Simulation summary

SrFe2ZrO6 (strontium iron zirconium oxide) (Pmn2_1)
functional: rigid-ion Morse (force field)
remark: not the ground state
cell volume (20 atoms): 224.0 Å³